{"formula": "Ag2IF", "sg": "Cmce", "xc": "r2SCAN+rVV10", "zz component of the I electric-field-gradient tensor in its principal axis system [×10²¹ V/m²]": 17.7, "EFG asymmetry parameter η at the I site": 0.46, "absolute value of eQV_zz/h at the iodine nucleus [MHz]": 295, "maximum iodine nuclear quadrupole resonance (NQR) frequency [MHz]": 85.1, "zz component of the F electric-field-gradient tensor in its principal axis system [×10²¹ V/m²]": 3.86, "EFG asymmetry parameter η at the F site": 0.26}
{"formula": "Pb2LaF11", "sg": "Ibam", "xc": "DFT-r2SCAN", "zz component of the Pb electric-field-gradient tensor in its principal axis system [×10²¹ V/m²]": 11.7, "EFG asymmetry parameter η at the Pb site": 0.72, "zz component of the La electric-field-gradient tensor in its principal axis system [×10²¹ V/m²]": 8.75, "EFG asymmetry parameter η at the La site": 0.40, "absolute value of eQV_zz/h at the lanthanum nucleus [MHz]": 43.6, "maximum lanthanum nuclear quadrupole resonance (NQR) frequency [MHz]": 9.19}
{"formula": "CeNdN2", "sg": "R-3m", "xc": "DFT-r2SCAN", "zz component of the N electric-field-gradient tensor in its principal axis system [×10²¹ V/m²]": 0.17, "EFG asymmetry parameter η at the N site": 0.00, "absolute value of eQV_zz/h at the nitrogen nucleus [MHz]": 0.086, "maximum nitrogen nuclear quadrupole resonance (NQR) frequency [MHz]": 0.064}
{"formula": "Ti3Pd2Al3", "sg": "Pmmm", "xc": "DFT-r2SCAN", "zz component of the Pd electric-field-gradient tensor in its principal axis system [×10²¹ V/m²]": 5.73, "EFG asymmetry parameter η at the Pd site": 0.32, "absolute value of eQV_zz/h at the palladium nucleus [MHz]": 91.5, "maximum palladium nuclear quadrupole resonance (NQR) frequency [MHz]": 26.9}
{"formula": "AgGe2BO6", "sg": "C2/c", "xc": "DFT-r2SCAN", "zz component of the B electric-field-gradient tensor in its principal axis system [×10²¹ V/m²]": -0.182, "EFG asymmetry parameter η at the B site": 0.97, "absolute value of eQV_zz/h at the boron nucleus [MHz]": 0.179, "maximum boron nuclear quadrupole resonance (NQR) frequency [MHz]": 0.103}
{"formula": "Ca2Ni4Ga3Sn", "sg": "P-4m2", "xc": "DFT-r2SCAN", "zz component of the Ca electric-field-gradient tensor in its principal axis system [×10²¹ V/m²]": 0.69, "EFG asymmetry parameter η at the Ca site": 0.35, "absolute value of eQV_zz/h at the calcium nucleus [MHz]": 0.683, "maximum calcium nuclear quadrupole resonance (NQR) frequency [MHz]": 0.145, "zz component of the Sn electric-field-gradient tensor in its principal axis system [×10²¹ V/m²]": -9.33, "EFG asymmetry parameter η at the Sn site": 0.00}
{"formula": "Na2CeCl6", "sg": "R-3", "xc": "r2SCAN+rVV10", "zz component of the Cl electric-field-gradient tensor in its principal axis system [×10²¹ V/m²]": 3.08, "EFG asymmetry parameter η at the Cl site": 0.16, "absolute value of eQV_zz/h at the chlorine nucleus [MHz]": 6.09, "maximum chlorine nuclear quadrupole resonance (NQR) frequency [MHz]": 3.06}
{"formula": "AgAuBr3", "sg": "P-1", "xc": "r2SCAN+rVV10", "zz component of the Ag electric-field-gradient tensor in its principal axis system [×10²¹ V/m²]": 4.19, "EFG asymmetry parameter η at the Ag site": 0.84}
{"formula": "SrPt6P2", "sg": "Pa-3", "xc": "DFT-r2SCAN", "zz component of the Sr electric-field-gradient tensor in its principal axis system [×10²¹ V/m²]": -2.64, "EFG asymmetry parameter η at the Sr site": 0.00, "absolute value of eQV_zz/h at the strontium nucleus [MHz]": 19.4, "maximum strontium nuclear quadrupole resonance (NQR) frequency [MHz]": 3.24, "zz component of the P electric-field-gradient tensor in its principal axis system [×10²¹ V/m²]": -1.68, "EFG asymmetry parameter η at the P site": 0.00}
{"formula": "Ca5PbTe6", "sg": "C2/m", "xc": "r2SCAN+rVV10", "zz component of the Pb electric-field-gradient tensor in its principal axis system [×10²¹ V/m²]": 0.38, "EFG asymmetry parameter η at the Pb site": 0.27}
{"formula": "TaVGe", "sg": "P4/nmm", "xc": "DFT-r2SCAN", "zz component of the Ta electric-field-gradient tensor in its principal axis system [×10²¹ V/m²]": -16.4, "EFG asymmetry parameter η at the Ta site": 0.00, "absolute value of eQV_zz/h at the tantalum nucleus [MHz]": 1258, "maximum tantalum nuclear quadrupole resonance (NQR) frequency [MHz]": 270, "zz component of the V electric-field-gradient tensor in its principal axis system [×10²¹ V/m²]": 1.87, "EFG asymmetry parameter η at the V site": 0.00}
{"formula": "RbPdPuTe3", "sg": "P21/m", "xc": "r2SCAN+rVV10", "zz component of the Rb electric-field-gradient tensor in its principal axis system [×10²¹ V/m²]": -1.71, "absolute value of eQV_zz/h at the rubidium nucleus [MHz]": 5.51, "maximum rubidium nuclear quadrupole resonance (NQR) frequency [MHz]": 2.78, "zz component of the Pd electric-field-gradient tensor in its principal axis system [×10²¹ V/m²]": -9.40, "EFG asymmetry parameter η at the Pd site": 0.85}
{"formula": "MnPd2Au2", "sg": "C2/m", "xc": "DFT-r2SCAN", "zz component of the Mn electric-field-gradient tensor in its principal axis system [×10²¹ V/m²]": -0.49, "EFG asymmetry parameter η at the Mn site": 0.21, "absolute value of eQV_zz/h at the manganese nucleus [MHz]": 3.91, "maximum manganese nuclear quadrupole resonance (NQR) frequency [MHz]": 1.16}
{"formula": "AuInGa2", "sg": "P21/m", "xc": "DFT-r2SCAN", "zz component of the In electric-field-gradient tensor in its principal axis system [×10²¹ V/m²]": -11.1, "EFG asymmetry parameter η at the In site": 0.16, "absolute value of eQV_zz/h at the indium nucleus [MHz]": 207, "maximum indium nuclear quadrupole resonance (NQR) frequency [MHz]": 34.4, "zz component of the Ga electric-field-gradient tensor in its principal axis system [×10²¹ V/m²]": 6.02, "EFG asymmetry parameter η at the Ga site": 0.39}
{"formula": "ZnAu2F8", "sg": "C2/m", "xc": "r2SCAN+rVV10", "zz component of the Zn electric-field-gradient tensor in its principal axis system [×10²¹ V/m²]": -4.44, "EFG asymmetry parameter η at the Zn site": 0.72, "absolute value of eQV_zz/h at the zinc nucleus [MHz]": 13.1, "maximum zinc nuclear quadrupole resonance (NQR) frequency [MHz]": 3.63}
{"formula": "LiPt2CdGa2", "sg": "P-3m1", "xc": "DFT-r2SCAN", "zz component of the Li electric-field-gradient tensor in its principal axis system [×10²¹ V/m²]": 0.01, "zz component of the Cd electric-field-gradient tensor in its principal axis system [×10²¹ V/m²]": 1.99, "EFG asymmetry parameter η at the Cd site": 0.00, "zz component of the Ga electric-field-gradient tensor in its principal axis system [×10²¹ V/m²]": 4.90, "EFG asymmetry parameter η at the Ga site": 0.00, "absolute value of eQV_zz/h at the gallium nucleus [MHz]": 20.3}